Calculated properties

compound	space group	functional	remark	result
half-Heusler TaRhSn	-	HSE	-	cell volume V (12 atoms) 230.8 Å³
Ga3B5N7P	No. 156	GGA-PBEsol	-	cell volume V (16 atoms) 137.5 Å³
Fe	No. 225	rMS-RPBEl	doubtful	cell volume V (4 atoms) 47.82 Å³
YPd2Au5	No. 55	r²SCAN	-	cell volume V 284.8 Å³; number of atoms in the cell 16
BaLa3Sr4Zn2	Amm2	SevenNet-l3i5 (machine-learned potential)	-	cell volume V (Z = 2) 823.2 Å³
Na3ScF6	No. 14	r²SCAN+rVV10	-	cell volume V (Z = 2) 251.0 Å³
KSr5Mn6O18	No. 193	r²SCAN	-	cell volume V 698.4 Å³; number of formula units Z 2; volume per atom 11.64 Å³
Sc4RuCo	No. 97	HSE	-	cell volume V 230.5 Å³; number of formula units Z 2; volume per atom 19.21 Å³